{"compound": "AlB2-type lutetium diboride", "method": "PBEsol, Reuss's bound at 300 K", "Reuss bulk modulus at 300 K by PBEsol [GPa]": 180.5}
{"compound": "Ta1 Ti2", "space_group": "P6/mmm", "method": "PBEsol, Reuss's bound at 300 K", "Reuss bulk modulus at 300 K by PBEsol [GPa]": 144}
{"compound": "Ga4 Nb5", "space_group": "P63/mcm", "method": "PBEsol, Reuss's bound at 300 K", "Reuss bulk modulus at 300 K by PBEsol [GPa]": 168.7}
{"compound": "B2 C2 Ho1", "space_group": "P4/mbm", "method": "PBEsol, Reuss's bound at 300 K", "Reuss bulk modulus at 300 K by PBEsol [GPa]": 160}
{"compound": "C1 Mo2 Si2 Sm1", "space_group": "P4/mmm", "method": "PBEsol, Reuss's bound at 300 K", "Reuss bulk modulus at 300 K by PBEsol [GPa]": 179}
{"compound": "LiSi", "space_group": "I41/a", "method": "PBEsol, Reuss's bound at 300 K", "Reuss bulk modulus at 300 K by PBEsol [GPa]": 50.6}
{"compound": "Ca1 N2 Ta1", "space_group": "R-3m", "method": "PBEsol, Reuss's bound at 300 K", "Reuss bulk modulus at 300 K by PBEsol [GPa]": 204.3}
{"compound": "Mn1 Mo1 P1", "space_group": "P-62m", "method": "PBEsol, Reuss's bound at 300 K", "Reuss bulk modulus at 300 K by PBEsol [GPa]": 279.4}
{"compound": "rock-salt ZrB", "space_group": "Fm-3m", "method": "PBEsol, Reuss's bound at 300 K", "Reuss bulk modulus at 300 K by PBEsol [GPa]": 165}
{"compound": "AcPdSn", "space_group": "Pnma", "method": "PBEsol, Reuss's bound at 300 K", "Reuss bulk modulus at 300 K by PBEsol [GPa]": 72.9}
{"compound": "YRuB2", "space_group": "Pnma", "method": "PBEsol, Reuss's bound at 300 K", "Reuss bulk modulus at 300 K by PBEsol [GPa]": 189.3}
{"compound": "Ga3 Pd5", "space_group": "Pbam", "method": "PBEsol, Reuss's bound at 300 K", "Reuss bulk modulus at 300 K by PBEsol [GPa]": 161.8}
{"compound": "H3 Lu1 Y1", "space_group": "Fd-3m", "method": "PBEsol, Reuss's bound at 300 K", "Reuss bulk modulus at 300 K by PBEsol [GPa]": 72}
{"compound": "half-Heusler TaFeSb", "method": "PBEsol, Reuss's bound at 300 K", "Reuss bulk modulus at 300 K by PBEsol [GPa]": 187}
{"compound": "Hf5Ge3C", "space_group": "P63/mcm", "method": "PBEsol, Reuss's bound at 300 K", "Reuss bulk modulus at 300 K by PBEsol [GPa]": 149.9}
{"compound": "As1 B1 Si8", "space_group": "P1", "method": "PBEsol, Reuss's bound at 300 K", "Reuss bulk modulus at 300 K by PBEsol [GPa]": 97}
{"compound": "TbRu2CP", "space_group": "Cmcm", "method": "PBEsol, Reuss's bound at 300 K", "Reuss bulk modulus at 300 K by PBEsol [GPa]": 204}
{"compound": "Gd3B2N3", "space_group": "Cmmm", "method": "PBEsol, Reuss's bound at 300 K", "Reuss bulk modulus at 300 K by PBEsol [GPa]": 161.3}
{"compound": "LaRuSi3", "space_group": "I4mm", "method": "PBEsol, Reuss's bound at 300 K", "Reuss bulk modulus at 300 K by PBEsol [GPa]": 120.8}
{"compound": "ThAl3", "space_group": "P63/mmc", "method": "PBEsol, Reuss's bound at 300 K", "Reuss bulk modulus at 300 K by PBEsol [GPa]": 87}